Calculated properties

[r²SCAN] SrIn2SnO6 (space group R3): unit cell volume (hexagonal axes, Z = 3) = 407.4 Å³
[r2SCAN+rVV10] KCaBr2Cl (space group Cmcm): volume of the conventional unit cell (Z = 4) = 595.8 Å³, volume per atom = 29.79 Å³
[r2SCAN+rVV10] Ga9Sb13 (space group Amm2): unit cell volume (44 atoms) = 1319 Å³
[GGA-PBEsol] ordered SrHf0.5Ti0.5O3 (space group Amm2): unit cell volume = 257.7 Å³, number of atoms in the cell = 20, volume per atom = 12.88 Å³